{"formula": "MgVSiO5", "sg": "P1", "xc": "r²SCAN+U and HSE06", "remark": "signs depend on the cell's orientation", "piezoelectric matrix element e11 (stress-charge form) [C m⁻²]": -0.37, "piezoelectric matrix element e12 (stress-charge form) [C m⁻²]": 0.22, "piezoelectric matrix element e13 (stress-charge form) [C m⁻²]": -0.66, "piezoelectric matrix element e14 (stress-charge form) [C m⁻²]": 0.35, "piezoelectric matrix element e15 (stress-charge form) [C m⁻²]": 0.05, "piezoelectric matrix element e16 (stress-charge form) [C m⁻²]": 0.29}
{"formula": "Ni3Cr2O8", "sg": "C2221", "xc": "PBEsol+U", "remark": "signs depend on the cell's orientation", "piezoelectric matrix element e14 (stress-charge form) [C m⁻²]": 0.46, "piezoelectric matrix element e25 (stress-charge form) [C m⁻²]": -0.33, "piezoelectric matrix element e36 (stress-charge form) [C m⁻²]": 0.07}
{"formula": "GdY7O12", "sg": "I212121", "xc": "r²SCAN and HSE06", "remark": "signs depend on the cell's orientation", "piezoelectric matrix element e14 (stress-charge form) [C m⁻²]": 0.00, "piezoelectric matrix element e25 (stress-charge form) [C m⁻²]": 0.00, "piezoelectric matrix element e36 (stress-charge form) [C m⁻²]": 0.01}
{"formula": "BaGaAlO4", "sg": "C2", "xc": "r2SCAN meta-GGA", "remark": "signs depend on the cell's orientation", "piezoelectric matrix element e14 (stress-charge form) [C m⁻²]": -0.25, "piezoelectric matrix element e16 (stress-charge form) [C m⁻²]": -0.49, "piezoelectric matrix element e21 (stress-charge form) [C m⁻²]": -0.42, "piezoelectric matrix element e22 (stress-charge form) [C m⁻²]": -0.94, "piezoelectric matrix element e23 (stress-charge form) [C m⁻²]": -0.13, "piezoelectric matrix element e25 (stress-charge form) [C m⁻²]": -0.26}